DFT results

MACE-MPA-0 (machine-learned potential) predicts that SnHfO3 (space group R-3c) has a unit cell volume (hexagonal axes) of 420.4 Å³, a number of formula units Z of 6 and a volume per atom of 14.01 Å³.